Q: What does r2SCAN+rVV10 give for C15H14CoN2O4 (P-1)?
A: The E_hull is 168 meV atom⁻¹, the crystal binding energy relative to isolated atoms is 5.11 eV per atom and the crystallographic density D_x is 1.69 g/cc.

Q: What does r2SCAN+rVV10 give for BiSbTe2S (R3m)?
A: The E_hull is 5 meV atom⁻¹, the crystal binding energy relative to isolated atoms is 2.95 eV per atom, the crystallographic density D_x is 6.63 g/cc and the spin-orbit-corrected formation energy per atom is -0.213 eV per atom.

Measurements on Sr6(BP4O16)(PO4) (I-4c2) find a density of 3.683 g/cm³ (tetragonal, X-ray density).
Q: What does DFT (r2SCAN) give for Sr6(BP4O16)(PO4) (I-4c2)?
A: The E_hull is 7 meV atom⁻¹, the crystal binding energy relative to isolated atoms is 5.88 eV per atom and the crystallographic density D_x is 3.69 g/cc.

Task: estimate the r2SCAN+U result for CsNiIrF6 (Imma).
Answer: E_hull 27 meV atom⁻¹, crystallographic density D_x 5.87 g/cc and spin-orbit-corrected formation energy per atom -2.221 eV per atom

Task: estimate the r2SCAN+U result for RbNpCl5 (C2/c).
Answer: E_hull 26 meV atom⁻¹ and crystallographic density D_x 3.31 g/cc

Q: What does r2SCAN+rVV10 give for RbInTe2 (I4/mcm)?
A: The E_hull is 0.0 meV atom⁻¹, the crystal binding energy relative to isolated atoms is 3.02 eV per atom, the crystallographic density D_x is 5.27 g/cc and the spin-orbit-corrected formation energy per atom is -0.892 eV per atom.

Task: estimate the DFT (r2SCAN) result for pseudocubic Si3P4 (P-43m).
Answer: E_hull 31 meV atom⁻¹, crystal binding energy relative to isolated atoms 4.08 eV per atom and crystallographic density D_x 2.63 g/cc

Q: What does DFT (r2SCAN) give for RbTl4F5 (I4/m)?
A: The E_hull is 46 meV atom⁻¹, the crystal binding energy relative to isolated atoms is 3.38 eV per atom, the crystallographic density D_x is 7.62 g/cc and the spin-orbit-corrected formation energy per atom is -1.960 eV per atom.

Q: What does DFT (r2SCAN) give for RbLiAc2O4 (Cmcm)?
A: The E_hull is 30 meV atom⁻¹, the crystal binding energy relative to isolated atoms is 5.43 eV per atom, the crystallographic density D_x is 6.69 g/cc and the spin-orbit-corrected formation energy per atom is -2.840 eV per atom.

Task: estimate the DFT (r2SCAN) result for Ba2LaBiO6 (R-3).
Answer: E_hull 0.0 meV atom⁻¹, crystal binding energy relative to isolated atoms 5.33 eV per atom, crystallographic density D_x 7.00 g/cc and spin-orbit-corrected formation energy per atom -2.553 eV per atom

Q: What does r2SCAN+rVV10 give for BaAgNbSe4 (P21/m)?
A: The E_hull is 70 meV atom⁻¹, the crystal binding energy relative to isolated atoms is 4.38 eV per atom and the crystallographic density D_x is 5.42 g/cc.

Q: What does r2SCAN+rVV10 give for RbPuSnTe3 (P21/m)?
A: The E_hull is 24 meV atom⁻¹, the crystal binding energy relative to isolated atoms is 3.62 eV per atom, the crystallographic density D_x is 5.87 g/cc and the spin-orbit-corrected formation energy per atom is -1.018 eV per atom.

Q: What does DFT (r2SCAN) give for CsSr2BiO5 (Immm)?
A: The E_hull is 0.0 meV atom⁻¹, the crystal binding energy relative to isolated atoms is 4.42 eV per atom, the crystallographic density D_x is 6.24 g/cc and the spin-orbit-corrected formation energy per atom is -2.059 eV per atom.

Task: estimate the r2SCAN+rVV10 result for Ag3VSe3S (R3m).
Answer: E_hull 92 meV atom⁻¹, crystal binding energy relative to isolated atoms 3.56 eV per atom and crystallographic density D_x 4.86 g/cc

Task: estimate the DFT (r2SCAN) result for KCu2VS4 (Ama2).
Answer: E_hull 0.0 meV atom⁻¹, crystal binding energy relative to isolated atoms 4.11 eV per atom and crystallographic density D_x 3.24 g/cc

Task: estimate the r2SCAN+rVV10 result for C16H14CoN2O5 (P-1).
Answer: E_hull 154 meV atom⁻¹, crystal binding energy relative to isolated atoms 5.20 eV per atom and crystallographic density D_x 1.75 g/cc

Task: estimate the DFT (r2SCAN) result for K4NpPu3O8 (R-3m).
Answer: E_hull 25 meV atom⁻¹, crystal binding energy relative to isolated atoms 5.23 eV per atom and crystallographic density D_x 7.49 g/cc

Task: estimate the r2SCAN+U result for MgVAs2O7 (P21/c).
Answer: E_hull 70 meV atom⁻¹ and crystallographic density D_x 3.99 g/cc

Q: What does r2SCAN+rVV10 give for C19H12ClF3O3 (P-1)?
A: The E_hull is 324 meV atom⁻¹, the crystal binding energy relative to isolated atoms is 5.19 eV per atom and the crystallographic density D_x is 1.61 g/cc.

Q: What does r2SCAN+U give for KCuScF6 (C2)?
A: The E_hull is 48 meV atom⁻¹ and the crystallographic density D_x is 3.02 g/cc.

Task: estimate the r2SCAN+rVV10 result for Ba2HOBr (P3m1).
Answer: E_hull 17 meV atom⁻¹, crystal binding energy relative to isolated atoms 4.35 eV per atom and crystallographic density D_x 4.76 g/cc

Q: What does r2SCAN+U give for Fe8O9 (P-1)?
A: The E_hull is 46 meV atom⁻¹ and the crystallographic density D_x is 5.47 g/cc.

Task: estimate the r2SCAN+rVV10 result for K2MgUS4 (P2/m).
Answer: E_hull 28 meV atom⁻¹, crystal binding energy relative to isolated atoms 4.45 eV per atom, crystallographic density D_x 3.96 g/cc and spin-orbit-corrected formation energy per atom -1.708 eV per atom

Task: estimate the r2SCAN+rVV10 result for chalcopyrite ZnSiSb2.
Answer: E_hull 40 meV atom⁻¹, crystal binding energy relative to isolated atoms 3.02 eV per atom, crystallographic density D_x 5.16 g/cc and spin-orbit-corrected formation energy per atom 0.000 eV per atom

Task: estimate the r2SCAN+U result for K3CdNi2F9 (P-3m1).
Answer: E_hull 11 meV atom⁻¹ and crystallographic density D_x 4.06 g/cc

Q: What does DFT (r2SCAN) give for CuMgF6 (R-3)?
A: The E_hull is 86 meV atom⁻¹, the crystal binding energy relative to isolated atoms is 3.55 eV per atom and the crystallographic density D_x is 3.71 g/cc.

Task: estimate the r2SCAN+rVV10 result for Cs2YbCdBi2 (P-4m2).
Answer: E_hull 0.0 meV atom⁻¹, crystal binding energy relative to isolated atoms 2.40 eV per atom, crystallographic density D_x 6.72 g/cc and spin-orbit-corrected formation energy per atom -0.681 eV per atom

Task: estimate the r2SCAN+rVV10 result for CeIClF (R3m).
Answer: E_hull 3 meV atom⁻¹, crystal binding energy relative to isolated atoms 4.95 eV per atom, crystallographic density D_x 4.96 g/cc and spin-orbit-corrected formation energy per atom -2.946 eV per atom

Q: What does r2SCAN+rVV10 give for Ba3GeN (C2/m)?
A: The E_hull is 72 meV atom⁻¹, the crystal binding energy relative to isolated atoms is 3.73 eV per atom and the crystallographic density D_x is 5.03 g/cc.

Q: What does r2SCAN+rVV10 give for C13H19NO3 (P21)?
A: The E_hull is 171 meV atom⁻¹, the crystal binding energy relative to isolated atoms is 4.61 eV per atom and the crystallographic density D_x is 1.38 g/cc.

Task: estimate the r2SCAN+rVV10 result for C4H5N3I2 (P-1).
Answer: E_hull 389 meV atom⁻¹, crystal binding energy relative to isolated atoms 4.16 eV per atom, crystallographic density D_x 2.99 g/cc and spin-orbit-corrected formation energy per atom 0.116 eV per atom

Experimentally, AlSCl (orthorhombic) has a density of 1.87 g/cm³.
Q: What does r2SCAN+rVV10 give for AlSCl (C2/m)?
A: The E_hull is 20 meV atom⁻¹, the crystal binding energy relative to isolated atoms is 4.22 eV per atom and the crystallographic density D_x is 2.21 g/cc.